Computed values

| Crystal | Space group | Functional | Result |
|---|---|---|---|
| Pt-Ag-Ga compound Pt$_2$AgGa | P4/mmm, tetragonal | r²SCAN | cell volume 61.69 Å³; number of atoms in the cell 4 |
| Pb$_2$SSe | I4$_1$/amd, tetragonal | HSE | cell volume 448.0 Å³; number of formula units Z 4 |
| W$_2$Cs$_3$Si$_2$N$_8$ | P$\bar{4}$m2, tetragonal | r²SCAN | cell volume 280.2 Å³; number of atoms in the cell 15; volume per atom 18.68 Å³ |
| GaAl4As4Sb | R3m | GGA-PBE | cell volume (hexagonal axes) 746.2 Å³; number of atoms in the cell 30; volume per atom 24.87 Å³ |
| Al$_2$CO | Pmc2$_1$, orthorhombic | r²SCAN | cell volume (Z = 2) 88.64 Å³ |
| ordered Sn$_{0.25}$Ge$_{0.5}$Si$_{0.25}$O$_2$ | Immm, orthorhombic | MACE-MPA-0 (machine-learned potential) | cell volume (48 atoms) 478.4 Å³; volume per atom 9.966 Å³ |
| Nb$_6$AlGaC$_2$ (niobium aluminum gallium carbide) | Amm2, orthorhombic | PET-OMat-S (machine-learned potential) | cell volume 303.6 Å³; number of formula units Z 2; volume per atom 15.18 Å³ |
| ScTiN (scandium titanium nitride) | P3m1, trigonal | HSE | cell volume 41.86 Å³; number of formula units Z 1 |